HSE06 hybrid DFT run on monoclinic rubidium copper sulfide (RbCu₃S₂) [C2/m] finished: high-frequency dielectric constant = 5.91, refractive index = 2.43, linear birefringence = 0.363, sub-bandgap reflectance = 0.174, electronic part of the polarisability (α_el) = 16.5 Å³ per formula unit
r2SCAN+rVV10 run on tetragonal Tl₂NbBr₄F₂ [I4/mmm] finished: electron DOS effective mass = 7.5 m_0, effective DOS N_c (T = 300 K) = 5.1e+20 per cm³, ΔE to next CB (same spin) = 0.00 eV, effective mass of a hole (m*_h) = 1.9 m_0, density of states effective mass of holes = 2.0 m_0, N_V (300 K) = 7e+19 per cm³
r2SCAN meta-GGA run on monoclinic lithium neptunium plutonium sulfide (Li₂NpPuS₄) [P2/m] finished: width of the fully spin-polarized energy window below the VBM = 2.22 eV, absolute difference between majority- and minority-spin CBM energies = 0.83 eV
Boltzmann equation in the hybrid HSE06 run on SrCuF4 [I4/mcm] (remark: without scattering by spins) finished: maximum-to-minimum directional phonon thermal conductivity ratio at 300 K from HSE06 = 1, phonon thermal conductivity κ_ph at 300 K in the direction of poorest heat conduction, calculated with HSE06 = 3.49 W m⁻¹ K⁻¹, average lattice thermal conductivity at 300 K from the Boltzmann transport equation (HSE06) = 3.54 W m⁻¹ K⁻¹